| Crystal | Space group | Functional | E_hull [meV atom⁻¹] | Cohesive energy (E_coh) [eV per atom] | Density of states at the Fermi level [per eV per atom] | Bare electronic specific heat coefficient γ [mJ/(mol K²)] | D_calc [g/cc] |
|---|---|---|---|---|---|---|---|
| MgAg2Zn2 | P4/mbm | DFT-r2SCAN | 47 | 2.15 | 0.20 | 2.40 | 7.39 |
| Mg17AgAl11 | Cm | DFT-r2SCAN | 1 | 2.50 | 0.32 | 22.0 | 2.39 |